DFT results

## LaGeSb in Cmcm, no. 63
r²SCAN results
G: 41 GPa
Young's modulus (Y): 103 GPa

## NaAsF6 in Fm-3m, no. 225
r²SCAN results
G: 10.6 GPa
Young's modulus (Y): 28.0 GPa
Poisson's coefficient ν: 0.32
ρ_calc: 2.74 g/cc
bulk modulus of elasticity: 25.8 GPa
A_U: 6.5

## ThPt in Cmcm
GGA-PBEsol results
G: 28 GPa
Young's modulus (Y): 79 GPa

## NiFeTh3N5 in C2/m, no. 12
r²SCAN+rVV10 results
G: 101 GPa
Young's modulus (Y): 259 GPa

## HfPdAu4 in C2/m, no. 12
r²SCAN results
G: 47.0 GPa
Young's modulus (Y): 129 GPa
Poisson's coefficient ν: 0.37
ρ_calc: 17.2 g/cc
bulk modulus of elasticity: 170 GPa
A_U: 0.92

## LaAgAl3 in I4mm, no. 107
r²SCAN results
G: 47.0 GPa
Young's modulus (Y): 118 GPa
Poisson's coefficient ν: 0.26
ρ_calc: 5.16 g/cc
bulk modulus of elasticity: 81.9 GPa
A_U: 0.36

## Gd2Zn6Ge3 in P-62m, no. 189
r²SCAN results
G: 57 GPa
Young's modulus (Y): 141 GPa

## Ti4Ru5Al in P4/mmm
r²SCAN results
G: 118 GPa
Young's modulus (Y): 301 GPa
Poisson's coefficient ν: 0.28
ρ_calc: 8.46 g/cc
bulk modulus of elasticity: 228 GPa
A_U: 0.33

## Sr4In5Ge2 in P2/m, no. 10
r²SCAN results
G: 21.3 GPa
Young's modulus (Y): 53.7 GPa
Poisson's coefficient ν: 0.26
ρ_calc: 5.26 g/cc
bulk modulus of elasticity: 37.4 GPa
A_U: 0.30

## SmNi3Al4O12 in Im-3
r²SCAN results
G: 144 GPa
Young's modulus (Y): 359 GPa

## Mg3Ag4Ga2 in C2/m, no. 12
r²SCAN results
G: 21.7 GPa
Young's modulus (Y): 59.1 GPa
Poisson's coefficient ν: 0.36
ρ_calc: 6.64 g/cc
bulk modulus of elasticity: 71.3 GPa
A_U: 11

## Nb3RhC in Cmcm
r²SCAN results
G: 82.9 GPa
Young's modulus (Y): 222 GPa
Poisson's coefficient ν: 0.34
ρ_calc: 8.77 g/cc
bulk modulus of elasticity: 230 GPa
A_U: 0.48